First-principles data

orthorhombic KLiNp₂Te₄ (Cmcm, No. 63) by r2SCAN+rVV10 → width of the fully spin-polarized energy window below the VBM 1.13 eV, opposite-spin conduction band edge above the CBM 0.61 eV
K2UTiSe4 (P2/m) by r2SCAN+rVV10 → width of the fully spin-polarized energy window below the VBM 1.59 eV, opposite-spin conduction band edge above the CBM 0.48 eV
trigonal LaMnCrO₆ (P3̄1c, No. 163) by r2SCAN+U → width of the fully spin-polarized energy window below the VBM 0.85 eV, opposite-spin conduction band edge above the CBM 1.29 eV
RbPaCl14 (P1) by r2SCAN+rVV10 → width of the fully spin-polarized energy window below the VBM 0.00 eV, opposite-spin conduction band edge above the CBM 1.91 eV
rhombohedral BiMg₂MnO₆ (R3, No. 146) by r2SCAN+U → width of the fully spin-polarized energy window below the VBM 1.19 eV, opposite-spin conduction band edge above the CBM 2.29 eV
monoclinic V₂(SO₄)₃ (C2/c, No. 15) by r2SCAN+U → width of the fully spin-polarized energy window below the VBM 1.18 eV, opposite-spin conduction band edge above the CBM 1.31 eV
Bi2MgInO6 (R3) by DFT (r2SCAN) → width of the fully spin-polarized energy window below the VBM 0.01 eV, opposite-spin conduction band edge above the CBM 3.33 eV
monoclinic NaUBr₄ (C2/m, No. 12) by r2SCAN+rVV10 → width of the fully spin-polarized energy window below the VBM 2.81 eV, opposite-spin conduction band edge above the CBM 0.66 eV
Ba2AmS6 (P42/nmc) by r2SCAN+rVV10 → width of the fully spin-polarized energy window below the VBM 0.17 eV, opposite-spin conduction band edge above the CBM 1.26 eV
triclinic NaVI₄ (P1̄, No. 2) by r2SCAN+U+rVV10 → width of the fully spin-polarized energy window below the VBM 0.08 eV, opposite-spin conduction band edge above the CBM 1.46 eV
cubic CuFeF₆ (Fm3̄m, No. 225) by r2SCAN+U → width of the fully spin-polarized energy window below the VBM 0.36 eV, opposite-spin conduction band edge above the CBM 2.39 eV
orthorhombic InTa₄Te₆Se₂ (Imm2, No. 44) by r2SCAN+rVV10 → width of the fully spin-polarized energy window below the VBM 0.26 eV, opposite-spin conduction band edge above the CBM 0.01 eV
CrSn2F11 (Iba2) by r2SCAN+U → width of the fully spin-polarized energy window below the VBM 1.21 eV, opposite-spin conduction band edge above the CBM 0.96 eV
triclinic Cu₆OF₁₁ (P1, No. 1) by DFT (r2SCAN) → width of the fully spin-polarized energy window below the VBM 0.06 eV, opposite-spin conduction band edge above the CBM 0.69 eV
K2Cu(SO4)2·6H2O (P21/c) by r2SCAN+U → width of the fully spin-polarized energy window below the VBM 0.30 eV, opposite-spin conduction band edge above the CBM 2.74 eV
monoclinic Na₄Co₃PaO₈ (C2/m, No. 12) by r2SCAN+U → width of the fully spin-polarized energy window below the VBM 0.31 eV, opposite-spin conduction band edge above the CBM 1.89 eV
K3U2ZrO9 (P3m1) by r2SCAN+U → width of the fully spin-polarized energy window below the VBM 1.07 eV, opposite-spin conduction band edge above the CBM 0.03 eV
tetragonal Cs₃RhF₇ (P4/mbm, No. 127) by DFT (r2SCAN) → width of the fully spin-polarized energy window below the VBM 0.25 eV, opposite-spin conduction band edge above the CBM 2.42 eV
monoclinic K₂La₆OsI₁₂ (P2₁/c, No. 14) by r2SCAN+rVV10 → width of the fully spin-polarized energy window below the VBM 0.12 eV, opposite-spin conduction band edge above the CBM 0.46 eV
EuZr(BO3)2 (R-3) by DFT (r2SCAN) → width of the fully spin-polarized energy window below the VBM 4.50 eV, opposite-spin conduction band edge above the CBM 0.11 eV
monoclinic Mn₃NpO₆F₂ (C2/m, No. 12) by r2SCAN+U → width of the fully spin-polarized energy window below the VBM 1.69 eV, opposite-spin conduction band edge above the CBM 0.60 eV
triclinic Na₃VSi₄O₁₁·H₂O (P1̄, No. 2) by r2SCAN+U → width of the fully spin-polarized energy window below the VBM 2.24 eV, opposite-spin conduction band edge above the CBM 1.23 eV
PuBr2Cl6 (C2/c) by r2SCAN+rVV10 → width of the fully spin-polarized energy window below the VBM 0.00 eV, opposite-spin conduction band edge above the CBM 1.12 eV
Mn5SnCl12 (C2/m) by r2SCAN+U+rVV10 → width of the fully spin-polarized energy window below the VBM 0.08 eV, opposite-spin conduction band edge above the CBM 0.27 eV